Calculated properties

Q: What does PBEsol+DMFT give for CoPt2 (space group I4/mmm)?
A: The Sommerfeld coefficient is 50.67 mJ/(mol K²).

Task: estimate the PBEsol+DMFT result for Sc2TiSe4 (space group No. 65).
Answer: Sommerfeld coefficient 23.002 mJ/(mol K²)

Task: estimate the PBEsol+DMFT result for TiW2 (space group No. 227).
Answer: Sommerfeld coefficient 3.240 mJ/(mol K²)

Q: What does PBEsol+DMFT give for AuCd-type NbPt?
A: The Sommerfeld coefficient is 4.246 mJ/(mol K²).

Q: What does PBEsol+DMFT give for NiAgZn5 (space group No. 123)?
A: The Sommerfeld coefficient is 5.936 mJ/(mol K²).

Task: estimate the PBEsol+DMFT result for Hf3Rh2In3 (space group P-62m).
Answer: Sommerfeld coefficient 7.008 mJ/(mol K²)

Q: What does PBEsol+DMFT give for Hf2Co3Ni4 (space group No. 12) (-2.4% biaxial strain in the (010) plane, other dimensions held)?
A: The Sommerfeld coefficient is 47.007 mJ/(mol K²).

Q: What does PBEsol+DMFT give for Co5Ni (space group No. 65)?
A: The Sommerfeld coefficient is 104.46 mJ/(mol K²).

Q: What does PBEsol+DMFT give for SrTiGe (space group No. 129)?
A: The Sommerfeld coefficient is 12.750 mJ/(mol K²).

Task: estimate the PBEsol+DMFT result for FeAlGe (space group P4/nmm).
Answer: Sommerfeld coefficient 5.097 mJ/(mol K²)

Task: estimate the PBEsol+DMFT result for YZr2Rh (space group No. 99).
Answer: Sommerfeld coefficient 12.412 mJ/(mol K²)

Q: What does PBEsol+DMFT give for CoPtCu10 (space group No. 12) (at 1.5 GPa)?
A: The Sommerfeld coefficient is 50.89 mJ/(mol K²).

Q: What does PBEsol+DMFT give for a film with its surfaces parallel to the (0001) planes of CoCu4 (about 10 Å thick ({111} on the underlying cubic axes), with Ru for the outermost Cu)?
A: The Sommerfeld coefficient is 30.495 mJ/(mol K²).

Task: estimate the PBEsol+DMFT result for TaW4Nb (space group Cmm2).
Answer: Sommerfeld coefficient 7.032 mJ/(mol K²)

Task: estimate the PBEsol+DMFT result for VPd2 (space group No. 71).
Answer: Sommerfeld coefficient 8.358 mJ/(mol K²)

Q: What does PBEsol+DMFT give for TiFeCoSi (space group No. 93)?
A: The Sommerfeld coefficient is 15.524 mJ/(mol K²).

Task: estimate the PBEsol+DMFT result for LaRh2O6 (space group No. 162) (+2.4% biaxial strain in the (10-10) plane).
Answer: Sommerfeld coefficient 61.812 mJ/(mol K²)

Task: estimate the PBEsol+DMFT result for Fe2AlSi (space group No. 123).
Answer: Sommerfeld coefficient 11.424 mJ/(mol K²)

Task: estimate the PBEsol+DMFT result for Ir2CoAl3 (space group No. 123).
Answer: Sommerfeld coefficient 6.294 mJ/(mol K²)

Task: estimate the PBEsol+DMFT result for V6NiGa (space group No. 200) (on the lattice of Mo6NiGa).
Answer: Sommerfeld coefficient 77.872 mJ/(mol K²)

Q: What does PBEsol+DMFT give for the (0001) surface of Ta2W3Mo2 (space group R-3m) (12.9 Å film)?
A: The Sommerfeld coefficient is 15.925 mJ/(mol K²).

Task: estimate the PBEsol+DMFT result for a Ni2AuCu(110) slab (space group No. 99) (7.7 Å film).
Answer: Sommerfeld coefficient 53.84 mJ/(mol K²)

Task: estimate the PBEsol+DMFT result for SrNiZnGe2 (space group No. 107).
Answer: Sommerfeld coefficient 6.220 mJ/(mol K²)

Task: estimate the PBEsol+DMFT result for Ag2NiSiTe4 (space group No. 121).
Answer: Sommerfeld coefficient 21.904 mJ/(mol K²)